First-principles data

With DFT (PBEsol), we obtain for ScTiGe (scandium titanium germanide) (No. 129) a lowest principal resistivity ρ_min at 300 K (phonon scattering only) of 34.45 μΩ cm, a ρ_max/ρ_min over crystal directions of 3.96, an electron-phonon resistivity at 77 K in the Ziman approximation of 5.35 μΩ cm, a temperature coefficient of resistivity (TCR) due to electron-phonon scattering at 300 K of 0.38 % per K, a Drude relaxation time at 300 K of 13.9 fs and an unscreened plasma energy ħω_p calculated with the PBEsol functional of 2.77 eV.